DFT results

| Formula | Space group | System | Theory | Result | expt. |
|---|---|---|---|---|---|
| CaMg3Si4O12 | C2 | - | r2SCAN, harmonic | ratio of the lowest phonon gap's upper edge to its lower (1 if there is no gap) by r2SCAN 1.03; zero-point energy by r2SCAN 90.9 meV per atom; vibrational entropy at 298 K by r2SCAN 278 J/(mol K) | - |
| IrSi2 | Fm-3m, No. 225 | - | r2SCAN, harmonic | ratio of the lowest phonon gap's upper edge to its lower (1 if there is no gap) by r2SCAN 1.34; zero-point energy by r2SCAN 43.8 meV per atom; vibrational entropy at 298 K by r2SCAN 81.6 J/(mol K) | - |
| rhombohedral Al4C3 | R-3m | - | r2SCAN+rVV10, harmonic | ratio of the lowest phonon gap's upper edge to its lower (1 if there is no gap) by r2SCAN 1.1; zero-point energy by r2SCAN 88.9 meV per atom; vibrational entropy at 298 K by r2SCAN 86.1 J/(mol K) | standard entropy 21.26 cal/(mol K) (298 K) |
| AlGa2AsSe3 | Cm, No. 8 | element: Se | r2SCAN, harmonic | ratio of the lowest phonon gap's upper edge to its lower (1 if there is no gap) by r2SCAN 1.14; zero-point energy by r2SCAN 33.9 meV per atom; vibrational entropy at 298 K by r2SCAN 235.2 J/(mol K); mean frequency of Se's vibrations by r2SCAN 145 cm⁻¹; mean force constant of Se by r2SCAN 128 N/m | - |